Computed values

Compound, Symmetry, Functional, Remark, Theoretical total in-gap energy width of surface states [eV], Theoretical band gap narrowing due to occupied surface states [eV], Theoretical energy depth to which empty surface states extend into the bandgap [eV]
tetragonal magnesium germanium nitride, I-42d, a search for surface states (r2SCAN+rVV10), may differ on a face or cut of like energy, 0.75, 0.38, 0.37